Calculated properties

Ge3 Sn1 in P3m1, No. 156 by GFN1-xTB (tight binding) → cell volume (8 atoms) 210.1 Å³, volume per atom 26.26 Å³
Lu2 O6 Sc1 Ti1 in I4/m, No. 87 by MACE-MPA-0 (machine-learned potential) → cell volume 234.6 Å³, number of atoms in the cell 20
Al7 As3 In1 N5 in Pm, No. 6 by AM05 → cell volume 238.0 Å³, number of formula units Z 1
C6 Si5 Sn1 in P3m1, No. 156 by PET-OMat-S+D3(BJ) (machine-learned potential) → cell volume (12 atoms) 133.9 Å³
Li2 Mo2 N4 Sr1 in R-3m, No. 166 by r2SCAN → cell volume (hexagonal axes) 277.3 Å³, number of atoms in the cell 27, volume per atom 10.27 Å³
theta-Al2Cu in I4/mcm by PET-MAD-S 1.6 (machine-learned potential) → cell volume 173.8 Å³, number of formula units Z 4, volume per atom 14.49 Å³
Ba4Si2Se3S5 in P1 by PBEsol → cell volume 378.9 Å³, number of formula units Z 1
Zn2AlO2N in Cmc21 by HSE06 → cell volume (24 atoms) 271.2 Å³
VTa2NbO8 in Pm by PBEsol → cell volume (Z = 1) 135.8 Å³
Cl2 Hg1 O2 Pb2 in C2/m, No. 12 by LDA → cell volume 287.7 Å³, number of formula units Z 2
Tl3(HSeO3)(SeO4)·2H2O in P1 by r2SCAN+rVV10 → cell volume (Z = 1) 272.3 Å³
Al1 N3 Sc2 in C2/c, No. 15 by PBEsol → cell volume 247.0 Å³, number of formula units Z 4
HfTiIr4Zn2 in P4/mmm by PBEsol → cell volume (8 atoms) 116.3 Å³
Au2 Ca3 Mg2 P4 in P-3m1, No. 164 by PBEsol → cell volume (Z = 1) 227.7 Å³
S1 Se1 Zn2 in R3m, No. 160 by PET-OMat-S (machine-learned potential) → cell volume (hexagonal axes) 262.6 Å³, number of atoms in the cell 12
Se3 Te1 Zn4 in I-42m, No. 121 by SevenNet-l3i5 (machine-learned potential) → cell volume 400.4 Å³, number of atoms in the cell 16
Cu2 Ge1 in I4/mmm, No. 139 by r2SCAN → cell volume 79.08 Å³, number of formula units Z 2
C12H22F3OP in Cc by r2SCAN+rVV10 → cell volume 1335 Å³, number of formula units Z 4
cubic PbZrO3 by r2SCAN → cell volume 72.03 Å³, number of formula units Z 1, volume per atom 14.41 Å³
AgSnBi in R-3m by SevenNet-l3i5 (machine-learned potential) → cell volume (hexagonal axes) 545.6 Å³, number of formula units Z 6
Hf1 O4 Ti1 in Cmmm, No. 65 by revTPSS → cell volume 139.0 Å³, number of atoms in the cell 12
Hf2 O8 Sn1 Ti1 in P-42m, No. 111 by MACE-MPA-0 (machine-learned potential) → cell volume (12 atoms) 132.2 Å³
Bi1 Fe1 Mn1 O6 Sb1 in R3, No. 146 by PET-OMat-S (machine-learned potential) → cell volume (hexagonal axes) 391.1 Å³, number of atoms in the cell 30, volume per atom 13.04 Å³
Mg1 Pd2 Y3 in P4/mmm, No. 123 by optPBE-vdW → cell volume (Z = 1) 141.6 Å³, volume per atom 23.61 Å³